Task: estimate the DFT (r2SCAN) result for RbCON4H in P-1.
Answer: principal component of the electric field gradient at the oxygen site 13.0 ×10²¹ V/m², quadrupole asymmetry parameter for oxygen 0.75, magnitude of CQ(O) 8.05 MHz, highest-frequency O NQR line 2.22 MHz, principal component of the electric field gradient at the hydrogen site 2.18 ×10²¹ V/m² and quadrupole asymmetry parameter for hydrogen 0.25